Crystal & Symmetry & Theory & ⟨q_Bader⟩(Rb) [e] & ⟨q_Bader⟩(Na) [e] & ⟨q_Bader⟩(Th) [e] & ⟨q_Bader⟩(Br) [e] \\
\hline
RbNaThBr6 & P-31c, No. 163 & r²SCAN+rVV10 & 0.86 & 0.88 & 2.47 & -0.70 \\